Computed values

| Compound | Space group | Case | Theory | Mean electron mass [m_e] | expt. |
|---|---|---|---|---|---|
| N2 Si1 Zn1 | P3m1 | (0001) biaxial strain, ε = -2% | PBEsol+U | 0.28 | - |
| In1 P1 | - | (001) biaxial strain, ε = +1.5% | DFT (PBEsol) | 0.04 | unstrained In1 P1 (zincblende, F-43m): electron mass = 0.08 m_e (298 K) |